Cu2V2O7 (P-1), temperature: 300, grain: 50, mass of: V, mass: 180.9 | Boltzmann equation in r2SCAN+U, with V's mass set to 180.9 (remark: without scattering by spins) | r2SCAN+U Boltzmann-transport lattice thermal conductivity κ_lat at 300 K, averaged over x, y and z, with the mass of one element artificially changed: 2.41 W/m-K | κL along the highest-κL direction with one element's mass modified (BTE, r²SCAN+U, 300 K): 3.27 W/m-K | κ_lat along the lowest-conductivity axis (T = 300 K, BTE, r²SCAN+U, mass of one atomic species changed): 1.92 W/m-K | ratio of highest to lowest directional lattice thermal conductivity at 300 K from the Boltzmann transport equation with r2SCAN+U and a modified atomic mass for one element: 1.70 | average κL without isotope scattering at 300 K (r2SCAN+U BTE, one element's mass changed): 2.41 W/m-K | κL along a at 300 K (r2SCAN+U BTE, one element's mass changed): 2.92 W/m-K
PtCuO2 (Pmna), temperature: 300, mass of: Pt, mass: 106.4 | Boltzmann equation in r2SCAN+U, with Pt's mass set to 106.4 (remark: without scattering by spins) | r2SCAN+U Boltzmann-transport lattice thermal conductivity κ_lat at 300 K, averaged over x, y and z, with the mass of one element artificially changed: 48.92 W/m-K | κL along the highest-κL direction with one element's mass modified (BTE, r²SCAN+U, 300 K): 51.58 W/m-K | κ_lat along the lowest-conductivity axis (T = 300 K, BTE, r²SCAN+U, mass of one atomic species changed): 43.91 W/m-K | ratio of highest to lowest directional lattice thermal conductivity at 300 K from the Boltzmann transport equation with r2SCAN+U and a modified atomic mass for one element: 1.17 | average κL without isotope scattering at 300 K (r2SCAN+U BTE, one element's mass changed): 49.98 W/m-K | κL along a at 300 K (r2SCAN+U BTE, one element's mass changed): 51.58 W/m-K
MgVO2 (P4/mmm), temperature: 300, mass of: Mg, mass: 50.9 | Boltzmann equation in r2SCAN+U, with Mg's mass set to 50.9 (remark: without scattering by spins) | r2SCAN+U Boltzmann-transport lattice thermal conductivity κ_lat at 300 K, averaged over x, y and z, with the mass of one element artificially changed: 27.40 W/m-K | κL along the highest-κL direction with one element's mass modified (BTE, r²SCAN+U, 300 K): 28.03 W/m-K | κ_lat along the lowest-conductivity axis (T = 300 K, BTE, r²SCAN+U, mass of one atomic species changed): 26.15 W/m-K | ratio of highest to lowest directional lattice thermal conductivity at 300 K from the Boltzmann transport equation with r2SCAN+U and a modified atomic mass for one element: 1.07 | average κL without isotope scattering at 300 K (r2SCAN+U BTE, one element's mass changed): 28.34 W/m-K | κL along a at 300 K (r2SCAN+U BTE, one element's mass changed): 28.03 W/m-K